Computed values

amorphous Si67Zr17Al9Mg7 oxynitride with 28% N was studied in r2SCAN+rVV10 (remark: a learned potential made the glass; this method failed its lab check; its conductivities tend to be low), where its harmonic (Allen-Feldman) thermal conductivity at 100 K equals 0.425 W/(m·K), its harmonic (Allen-Feldman) thermal conductivity at 150 K equals 0.618 W/(m·K), its harmonic (Allen-Feldman) thermal conductivity at 200 K equals 0.758 W/(m·K), its harmonic (Allen-Feldman) thermal conductivity at 250 K equals 0.862 W/(m·K), its harmonic (Allen-Feldman) thermal conductivity at 400 K equals 1.05 W/(m·K) and its harmonic (Allen-Feldman) thermal conductivity at 500 K equals 1.11 W/(m·K).